DFT results

With r²SCAN, we obtain for Pb2AgLiI6 (space group R3) a total (electronic + ionic) dielectric constant of 20.9.
With r²SCAN, we obtain for Ag2SrS2 (space group P-3m1) (remark: doubtful) a total (electronic + ionic) dielectric constant of 14.0.
Calculations on Ca2H3Br (space group P-3m1) with r²SCAN yield a total (electronic + ionic) dielectric constant of 13.4.
Calculations on BiYbBa2O6 (space group R-3) with r²SCAN and PBEsol+U yield a total (electronic + ionic) dielectric constant of 23.5.
With GGA-PBEsol, we obtain for LuCsTeSe (space group R3m) a total (electronic + ionic) dielectric constant of 13.4.
Calculations on La6MoO12 (space group R-3) with r²SCAN yield a total (electronic + ionic) dielectric constant of 31.6.
Calculations on Ga2Mg2Te5 (space group P-3m1) with r²SCAN and r²SCAN+rVV10 yield a total (electronic + ionic) dielectric constant of 13.6.
With r²SCAN, we obtain for Na2Mg(SO4)2·4H2O (space group P21/c) a total (electronic + ionic) dielectric constant of 5.5. As measured, it has a static permittivity of 6.5 (astrakhanite).
With GGA-PBEsol, we obtain for CaAsPN4 (space group Cc) a total (electronic + ionic) dielectric constant of 12.7.
With r²SCAN and r²SCAN+rVV10, we obtain for Mg2TeSe (space group R3m) a total (electronic + ionic) dielectric constant of 7.1.
Calculations on Sc3Al5O12 (space group Ia-3d) with r²SCAN yield a total (electronic + ionic) dielectric constant of 17.0.
Calculations on WBaTeO5F2 (space group P21/c) with r²SCAN yield a total (electronic + ionic) dielectric constant of 17.0.
Calculations on BeMg2S3 (space group Cc) with r²SCAN yield a total (electronic + ionic) dielectric constant of 6.9.
With r²SCAN, we obtain for Li2B10H10 (space group P6422) a total (electronic + ionic) dielectric constant of 4.5.
Calculations on HgBa2O2Br2 (space group C2/m) (+2.4% uniaxial deformation along [001]) with r²SCAN+D4 yield a total (electronic + ionic) dielectric constant of 9.7.
With GGA-PBEsol, we obtain for SnO2 (space group I-4) a total (electronic + ionic) dielectric constant of 5.7. Measurements on SnO2 (P42/mnm) find a static permittivity of 9 (ceramic).